Simulation summary

Crystal & Space group & Method & Energy of formation [eV per atom] \\
\hline
chromium(II) phosphate (Cr₃(PO₄)₂) & P2₁/c & r2SCAN+U & -2.29 \\